Compound; Method; Work of separation (WoS) [J/m^2]; Shortest distance across the interface [angstrom]; Interface dipole [eV]
Fm-3m Rb2SnCl6(100) on Fm-3m RbCl(100); r2SCAN+rVV10; 0.15; 3.32; -0.09
LaCuO2 (01-12) (R-3m)/Ga2O3 (100) (C2/m) junction; r2SCAN+rVV10; 0.88; 1.98; -1.18